Within HSE, Ca<sub>3</sub>GaN<sub>3</sub> (P4/mmm) is found to have a unit cell volume (Z = 1) of 115.1 Å³ and a volume per atom of 16.44 Å³.
Within HSE, Zr<sub>10</sub>AgAu (C2/m) is found to have a cell volume of 527.4 Å³ and a number of formula units Z of 2.
Within DFT-LDA, PdTa2S5Se (Cm) is found to have a unit-cell volume (Z = 2) of 332.6 Å³.
CuAl<sub>4</sub>Sb<sub>3</sub>Te<sub>2</sub> (I-4m2) was studied in r²SCAN, where its volume of the conventional unit cell equals 573.0 Å³ and its number of atoms in the cell equals 20.
MoCo (Pmma) was studied in HISS, where its unit-cell volume (Z = 2) equals 49.02 Å³.
Within r²SCAN, La2InO2 (I4/mmm) is found to have a unit cell volume (Z = 2) of 237.8 Å³.
Within r2SCAN+rVV10, C21H12OTe2 (P2/c) (remark: doubtful: the cells may differ in a second way, such as a distortion that only some of them made, so their differences needn't come from the stated change) is found to have a volume of the conventional unit cell of 814.1 Å³ and a number of atoms in the cell of 72.
LiPmSb<sub>2</sub> (P4/nmm) was studied in r2SCAN+rVV10, where its unit cell volume equals 200.6 Å³ and its number of atoms in the cell equals 8.
Within GGA-PBEsol, YbCuIn5 (P4/mmm) is found to have a volume of the conventional unit cell (Z = 1) of 157.1 Å³.
HfNbN2 (Pmma) was studied in HSE, where its cell volume equals 88.06 Å³ and its number of atoms in the cell equals 8.
Within HSE, Ba3CaS4 (Cmmm) is found to have a unit cell volume of 487.1 Å³ and a number of formula units Z of 2.
Sr2InAg4Ga3 (P-4m2) was studied in GGA-PBEsol, where its unit cell volume (10 atoms) equals 220.1 Å³.
Within r2SCAN+SOC, Ta2PtPd (Amm2) is found to have a unit-cell volume of 131.4 Å³, a number of formula units Z of 2 and a volume per atom of 16.42 Å³.
Within DFT-LDA, ZrGeC<sub>2</sub> (P3m1) is found to have a conventional cell volume (4 atoms) of 56.03 Å³.
PdNi<sub>4</sub> (C2/m) was studied in SevenNet-l3i5 (machine-learned potential), where its unit cell volume (Z = 2) equals 118.8 Å³ and its volume per atom equals 11.88 Å³.
Within PET-MAD-S 1.6 (machine-learned potential), Zr3Al3C5 (P63/mmc) is found to have a unit cell volume of 269.4 Å³, a number of formula units Z of 2 and a volume per atom of 12.25 Å³.
Ba4Zn6TlGaSn8 (I-42m) was studied in PET-OMat-S (machine-learned potential), where its unit cell volume equals 1102 Å³ and its number of formula units Z equals 2.
CoPt2Ni (Pmmm) was studied in SevenNet-l3i5 (machine-learned potential), where its volume of the conventional unit cell (4 atoms) equals 53.73 Å³.
Within MACE-MPA-0 (machine-learned potential), MgHg<sub>2</sub>MnTe<sub>4</sub> (P-4m2) is found to have a volume of the unit cell of 283.1 Å³ and a number of formula units Z of 1.
MoNAs (C2/m) was studied in PET-MAD-S 1.6 (machine-learned potential), where its volume of the unit cell equals 170.2 Å³, its number of formula units Z equals 4 and its volume per atom equals 14.19 Å³.
ordered Zr<sub>0.75</sub>Ti<sub>0.25</sub>O<sub>2</sub> (P-43m) was studied in DFT-LDA, where its conventional cell volume (12 atoms) equals 126.8 Å³.
MoBr<sub>2</sub>F (Cmcm) was studied in r2SCAN+U+rVV10, where its unit cell volume equals 410.9 Å³, its number of formula units Z equals 4 and its volume per atom equals 25.68 Å³.
Within r2SCAN+rVV10, KNdCdCl<sub>6</sub> (P-31c) is found to have a cell volume (Z = 2) of 549.4 Å³.
Within r²SCAN, ScRuSn2 (Pnnm) is found to have a volume of the unit cell of 958.6 Å³ and a number of atoms in the cell of 48.
NbPdSi (Pnma) was studied in GGA-PBEsol, where its unit cell volume (12 atoms) equals 177.7 Å³ and its volume per atom equals 14.81 Å³.
Within PET-OMAD-S (machine-learned potential), In<sub>2</sub>BPSb<sub>2</sub> (I-4m2) is found to have a cell volume (12 atoms) of 304.6 Å³.
Within r2SCAN+rVV10, CsPb2RhO6 (P-31m) is found to have a unit cell volume (Z = 1) of 198.7 Å³.
Y<sub>2</sub>Sb (P4/nmm) was studied in r²SCAN, where its unit cell volume (6 atoms) equals 169.8 Å³.
Sc<sub>2</sub>Sn (P4/nmm) was studied in GGA-PBEsol, where its unit cell volume (Z = 2) equals 138.2 Å³ and its volume per atom equals 23.03 Å³.
titanium(III) chloride (TiCl<sub>3</sub>) (C2/m) was studied in r2SCAN+U+rVV10, where its cell volume V (Z = 4) equals 385.8 Å³ and its volume per atom equals 24.11 Å³.
zinc-blende cadmium selenide (F-43m) was studied in PBE+D3, where its cell volume (Z = 4) equals 226.8 Å³.
Within r2SCAN+rVV10, NaZn<sub>2</sub>AlS<sub>4</sub> (I-42m) is found to have a conventional cell volume (16 atoms) of 333.3 Å³ and a volume per atom of 20.83 Å³.